Computed values

| Compound | Symmetry | Case | Functional | Remark | Result |
|---|---|---|---|---|---|
| NaCl-type CaSe | - | - | r2SCAN+rVV10 and r2SCAN | - | electron Fröhlich coupling constant 1.37; Eb (electron polaron) 47 meV; polaron mass for electrons 0.52 m_e; Fröhlich α (holes) 1.60; hole polaron stabilization energy 54 meV; m_pol (holes) 0.96 m_e |
| MnSr2Te2F2 | P-4m2 | (201)-oriented surface, Mn termination above Te, Sr, a half layer of F and Te, from the bulk band edges | HSE | - | surface ionization potential 4.4 eV |
| CuRh2La2 | Immm | - | r²SCAN | - | mean Bader effective charge QB of La 1.32 e; mean Bader effective charge QB of Rh -1.15 e; mean Bader effective charge QB of Cu -0.34 e |
| Sr2MgB2O6 | R-3m | - | r²SCAN | - | nearest-neighbour B–O distance 1.38 Å; nearest-neighbour Mg–O distance 2.07 Å; nearest-neighbour Sr–O distance 2.65 Å |
| A15 Nb3Ge | - | dilute-limit Ti incorporation | r²SCAN | it replaces Ge; with a chemical potential of -1.53 eV for the replaced atom | solution energy relative to the elemental solute -0.82 eV |
| GaCa2 | Pnma | - | r²SCAN | - | nearest-neighbour Ca–Ga distance 3.08 Å |
| C6H12CaO12Zn | C2/c | - | r2SCAN+rVV10 | - | effective mass of holes at 19° to the ab-plane normal 8.2 m_e; mh* (∥ b) 18 m_e; mh at 19° to [100] 47 m_e |
| Li2AlRhO4 | C2/m | - | r2SCAN shifted to the HSE06 gap | - | direct optical absorption onset E_onset at 1 μm⁻¹ 4.00 eV; calculated energy difference ΔE (absorption onset minus band gap) 0.32 eV; direct optical absorption onset E_onset at 10 μm⁻¹ 4.18 eV; absorption coefficient at 589 nm from direct transitions 0.00 per μm; ideal solar cell efficiency for a 0.5 μm thick absorber with direct absorption only 0.1 % |
| Mn2S3O12 | C2/c | - | HSE | - | largest sphere-integrated Mn moment magnitude 3.36 μ_B |
| MoCrIr6 | P4/mmm | - | r²SCAN | - | ρλ product along the least favorable axis 8.73 ×10⁻¹⁶ Ω m²; transport spin polarisation 21 % |
| orthorhombic WO2 | Pnma | - | r2SCAN+U | - | average electron effective mass 2.70 m_e |
| Ti4Ba2O9F2 | C2/m | O_i center, in the growth that favours it most | r2SCAN with HSE06 band edges | further charges may be stable | formation energy with the Fermi level at midgap 1.97 eV |